| Formula | Symmetry | Method | Electron Fröhlich coupling constant α | Binding energy of the large electron polaron [meV] | Large-polaron mass m$_{pol}$ (electrons) [m0] | Hole Fröhlich coupling constant α | Large hole polaron binding energy [meV] | Hole large-polaron effective mass [m0] |
|---|---|---|---|---|---|---|---|---|
| Tl$_{2}$VO$_{8}$As | Amm2, no. 38 | r2SCAN+rVV10 | 1.60 | 79.9 | 0.532 | 3.50 | 180.0 | 4.237 |